Calculated properties

Within r²SCAN+rVV10, the (100) surface of NaErCl4 (P2/c) (ending in half a plane of Na over Cl) (remark: 4f levels left out) is found to have a direction-averaged surface stress (tensile positive) of -0.4 N/m.
Within DFT (r2SCAN), a (100)-oriented FeB-type YNi surface (top layer Y, then Ni) is found to have a direction-averaged surface stress (tensile positive) of 1.8 N/m.
Within r²SCAN+rVV10, a (011)-oriented BaGa₂Se₄ surface (Cccm) (top layer 2 Se, then BaGa₂) is found to have a direction-averaged surface stress (tensile positive) of 0.5 N/m.
Within r²SCAN+U, a (01-1)-oriented Mn₃Fe₄V₆O₂₄ surface (P-1) (top layer O, then half a layer of Mn₂O₂ and VO₂) is found to have a direction-averaged surface stress (tensile positive) of 2.6 N/m.
Within DFT (r2SCAN), a (10-1)-oriented Cs₂PaF₇ surface (C2/c) (top layer F, then Cs) is found to have a direction-averaged surface stress (tensile positive) of 0.2 N/m.
The (100) surface of Y2RuZn4 (P4/nmm) (ending in 2 Zn over Y2Ru) was studied in DFT (r2SCAN), where its direction-averaged surface stress (tensile positive) equals 1.2 N/m.
a (010)-oriented Tb₂Ni₂In surface (Cmmm) (top layer half a layer of In, then Tb) was studied in DFT (r2SCAN), where its direction-averaged surface stress (tensile positive) equals 0.3 N/m.
a (010)-oriented La₃Rh₄Ga₂Si₂ surface (Immm) (top layer La₃Rh₄Ga₂Si₂, then La₃Rh₄Ga₂Si₂) was studied in DFT (r2SCAN), where its direction-averaged surface stress (tensile positive) equals 1.4 N/m.
a (001)-oriented YbPd₂Ge₂ surface (I4/mmm) (top layer half a layer of Yb, then Ge) was studied in DFT (r2SCAN), where its direction-averaged surface stress (tensile positive) equals 0.6 N/m.
Within DFT (r2SCAN), a (10-11)-oriented L11 PtCu surface (R-3m) (top layer half a layer of Pt, then Cu) is found to have a direction-averaged surface stress (tensile positive) of 2.0 N/m.
a (001)-oriented Sb₂F₁₃ surface (P-1) (top layer F, then F) was studied in r²SCAN+rVV10 (remark: The work function lies outside the usual range, so it may be wrong), where its direction-averaged surface stress (tensile positive) equals 0.0 N/m.